Computed values

When SnPdTi in P6_3/mmc, no. 194 is calculated with r2SCAN meta-GGA, the 3d-projected electron count per Ti site in the occupied bands is 2.9, the titanium 3d band centre (filled states only, Fermi level at zero) is -1.76 eV, the 4d-projected electron count per Pd site in the occupied bands is 9.3, the palladium 4d band centre (filled states only, Fermi level at zero) is -3.88 eV, the 5s-projected electron count per Sn site in the occupied bands is 1.4 and the tin 5s band centre (filled states only, Fermi level at zero) is -8.40 eV.